Calculated properties

Calculations on MnFeRh6 in P4/mmm with r2SCAN yield a magnetic moment at the Mn site of -3.75 μB and a magnetic moment at the Fe site of 3.34 μB.

With r2SCAN, we obtain for monoclinic Ag₂MgSr₈ in #12 a nearest-neighbour Sr–Ag distance of 3.37 angstrom and a nearest-neighbour Sr–Mg distance of 3.64 angstrom.